We ran r2SCAN+rVV10 on KLiS (P4/nmm) and found that its conventional cell volume is 127.0 Å³, its number of formula units Z is 2 and its volume per atom is 21.16 Å³. We ran LDA on Sc3Al2N5 (Immm) and found that its unit cell volume is 196.8 Å³, its number of formula units Z is 2 and its volume per atom is 9.840 Å³. When BaSr3NiO5 (R3m) is calculated with r2SCAN+U, the unit cell volume (hexagonal axes, 30 atoms) is 477.3 Å³. We ran HISS+SOC on PtLiAgSb (F-43m) and found that its unit cell volume (16 atoms) is 269.5 Å³.